Calculated properties

Within hybrid DFT (HSE06), FeCo3Pd4Ni6 (space group Pm, #6) (remark: doubtful: the cell isn't fully relaxed) is found to have a unit cell volume (Z = 1) of 181.2 Å³.
Within DFT (r2SCAN), AlBN2 (space group P21) is found to have a cell volume V of 748.0 Å³ and a number of formula units Z of 20.
Within hybrid DFT (HSE06), silver aluminate (space group P63/mmc, #194) is found to have a unit cell volume of 88.24 Å³ and a number of atoms in the cell of 8.
Sc2IrZn16 (space group R3m, #160) was studied in DFT (r2SCAN), where its unit-cell volume (hexagonal axes, 57 atoms) equals 848.2 Å³.